Calculated properties

AsMnO$_8$Y$_2$ in No. 119 by r2SCAN+U and HSE06 -> strongest IR peak position 771 cm^-1, infrared intensity I$_{IR}$ of the strongest IR-active phonon 3865 km/mol, ΣI_IR 9700 km/mol, max. polar LO freq. 937 cm^-1
BaBrH in No. 129 by r2SCAN+rVV10 and r2SCAN -> strongest IR peak position 731 cm^-1, infrared intensity I$_{IR}$ of the strongest IR-active phonon 2381 km/mol, ΣI_IR 3498 km/mol, max. polar LO freq. 970 cm^-1
CaGeO$_8$P$_2$ in No. 12 by r²SCAN -> strongest IR peak position 943 cm^-1, infrared intensity I$_{IR}$ of the strongest IR-active phonon 2235 km/mol, ΣI_IR 9067 km/mol, max. polar LO freq. 1238 cm^-1
Al$_2$AsCuSe$_2$ in No. 119 by r²SCAN -> strongest IR peak position 349 cm^-1, infrared intensity I$_{IR}$ of the strongest IR-active phonon 711 km/mol, ΣI_IR 1632 km/mol, max. polar LO freq. 408 cm^-1
post-perovskite CaO$_3$Pt by r²SCAN -> strongest IR peak position 502 cm^-1, infrared intensity I$_{IR}$ of the strongest IR-active phonon 1293 km/mol, ΣI_IR 3166 km/mol, max. polar LO freq. 694 cm^-1
PtInF6 in P-1 by r2SCAN and HSE06 -> strongest IR peak position 527 cm^-1, infrared intensity I$_{IR}$ of the strongest IR-active phonon 532 km/mol, ΣI_IR 2046 km/mol, max. polar LO freq. 620 cm^-1
SrTiV2O8 in C2/m by r²SCAN -> strongest IR peak position 687 cm^-1, infrared intensity I$_{IR}$ of the strongest IR-active phonon 3608 km/mol, ΣI_IR 18409 km/mol, max. polar LO freq. 996 cm^-1
Mo$_3$Na$_2$O$_{16}$Te$_3$ in No. 5 by r²SCAN -> strongest IR peak position 704 cm^-1, infrared intensity I$_{IR}$ of the strongest IR-active phonon 3224 km/mol, ΣI_IR 21351 km/mol, max. polar LO freq. 956 cm^-1
α-AgF$_2$ in No. 61 by r2SCAN and HSE06 -> strongest IR peak position 441 cm^-1, infrared intensity I$_{IR}$ of the strongest IR-active phonon 331 km/mol, ΣI_IR 751 km/mol, max. polar LO freq. 532 cm^-1
Er3CuSiS7 in P63 by r²SCAN -> strongest IR peak position 260 cm^-1, infrared intensity I$_{IR}$ of the strongest IR-active phonon 1108 km/mol, ΣI_IR 4893 km/mol, max. polar LO freq. 572 cm^-1
tribasic lead sulfate (H$_2$O$_8$Pb$_4$S) by r2SCAN+rVV10 and r2SCAN -> strongest IR peak position 1027 cm^-1, infrared intensity I$_{IR}$ of the strongest IR-active phonon 1271 km/mol, ΣI_IR 9758 km/mol, max. polar LO freq. 3766 cm^-1
I$_5$K$_2$Pr in No. 62 by r2SCAN+rVV10 and r2SCAN -> strongest IR peak position 114 cm^-1, infrared intensity I$_{IR}$ of the strongest IR-active phonon 134 km/mol, ΣI_IR 725 km/mol, max. polar LO freq. 156 cm^-1